DFT results

Q: What does DFT (r2SCAN) give for BaTa4O6 (P4/mmm)?
A: The unit cell volume (Z = 1) is 143.7 Å³ and the volume per atom is 13.06 Å³.

Task: estimate the SG4 result for LaNi3Cu2 (Cmmm).
Answer: unit cell volume (12 atoms) 170.0 Å³

Q: What does TM give for BaSr2Sc4O9 (R-3m)?
A: The unit cell volume (hexagonal axes, Z = 3) is 679.4 Å³.

Q: What does PET-MAD-S 1.6 (machine-learned potential) give for δ-WC?
A: The unit cell volume is 21.07 Å³ and the number of formula units Z is 1.

Task: estimate the PET-OMAD-S (machine-learned potential) result for Sr3Zn6Sb5As (P31m).
Answer: unit cell volume (Z = 1) 383.3 Å³

Q: What does DFT (r2SCAN) give for LaAl2Ge2 (I4/mmm)?
A: The unit cell volume (Z = 2) is 206.2 Å³ and the volume per atom is 20.62 Å³.

Task: estimate the r²SCAN+rVV10 result for NiTa2Se4 (P-3m1).
Answer: unit cell volume 132.7 Å³ and number of formula units Z 1

Task: estimate the PET-OMAD-S (machine-learned potential) result for gamma-Si3N4.
Answer: unit cell volume (56 atoms) 464.9 Å³

Task: estimate the MACE-MPA-0 (machine-learned potential) result for Ir2ZnAl (P4/mmm).
Answer: unit cell volume 55.01 Å³ and number of atoms in the cell 4

Q: What does r²SCAN+D3(BJ)-ATM give for Y3Sc2Ga2N7 (R-3m)?
A: The unit cell volume (hexagonal axes, Z = 3) is 507.5 Å³.

Q: What does SevenNet-l3i5 (machine-learned potential) give for Cs2Ga2As2O (C2/m)?
A: The unit cell volume (14 atoms) is 395.6 Å³.

Task: estimate the DFT (r2SCAN) result for NpGa2 (P6/mmm).
Answer: unit cell volume 65.22 Å³, number of formula units Z 1 and volume per atom 21.74 Å³

Task: estimate the rSCAN result for YLuF6 (Fm-3m).
Answer: unit cell volume 638.0 Å³ and number of atoms in the cell 32

Task: estimate the r²SCAN+U result for SrCa2VF8 (P2/m).
Answer: unit cell volume 164.2 Å³ and number of formula units Z 1

Q: What does Stillinger-Weber (force field) give for Cd3Hg2Se5 (I-4m2)?
A: The unit cell volume is 557.4 Å³ and the number of atoms in the cell is 20.

Task: estimate the DFT (r2SCAN) result for Zr2Cr4Zn3C3 (C2/c).
Answer: unit cell volume (Z = 4) 605.8 Å³

Task: estimate the DFT (PBEsol) result for HfZr2Ga2 (P4/mbm).
Answer: unit cell volume (Z = 2) 191.3 Å³

Q: What does DFT (r2SCAN) give for Mg3TeO6 (Pna21)?
A: The unit cell volume is 442.4 Å³ and the number of formula units Z is 4.

Q: What does PET-OMat-S (machine-learned potential) give for YAlPAs (Pmm2)?
A: The unit cell volume (4 atoms) is 108.3 Å³ and the volume per atom is 27.08 Å³.

Q: What does r²SCAN+rVV10 give for AgSnBi (I4mm)?
A: The unit cell volume is 149.2 Å³ and the number of formula units Z is 2.

Q: What does DFT (PBEsol) give for AgAu5Sn4Sb4 (P-1)?
A: The unit cell volume (14 atoms) is 333.5 Å³.

Q: What does PBE+D3(BJ) give for α-GaPO4?
A: The unit cell volume (Z = 3) is 230.3 Å³.

Task: estimate the DFT (PBE) result for Na2TaNbO6 (C2/c).
Answer: unit cell volume 559.4 Å³, number of formula units Z 4 and volume per atom 13.99 Å³

Task: estimate the r²SCAN+rVV10 result for Rb2WS4 (Pnma).
Answer: unit cell volume 833.6 Å³ and number of atoms in the cell 28

Q: What does DFT (PBEsol) give for Y3Rh2Au (P4/mmm)?
A: The unit cell volume is 122.3 Å³ and the number of formula units Z is 1.

Task: estimate the DFT-LDA result for La2TiNbGe2 (P-4m2).
Answer: unit cell volume (6 atoms) 130.7 Å³

Q: What does DFT (PBEsol) give for NaSnS2 (R-3m)?
A: The unit cell volume (hexagonal axes) is 260.2 Å³ and the number of atoms in the cell is 12.

Task: estimate the DFT (r2SCAN) result for tetragonal PbTiO3 (P4mm).
Answer: unit cell volume 66.22 Å³, number of formula units Z 1 and volume per atom 13.24 Å³

Task: estimate the SevenNet-0+D3(BJ) (machine-learned potential) result for scheelite-type LuVO4 (I41/a).
Answer: unit cell volume 272.4 Å³ and number of formula units Z 4

Q: What does DFT (PBE) give for YInGa2O6 (P-3m1)?
A: The unit cell volume (Z = 1) is 124.7 Å³ and the volume per atom is 12.47 Å³.

Q: What does r²SCAN+rVV10 give for KCu4As (Cmcm)?
A: The unit cell volume (24 atoms) is 403.7 Å³.

Q: What does DFT (PBEsol) give for TaOS (Pmn21)?
A: The unit cell volume is 91.72 Å³ and the number of atoms in the cell is 6.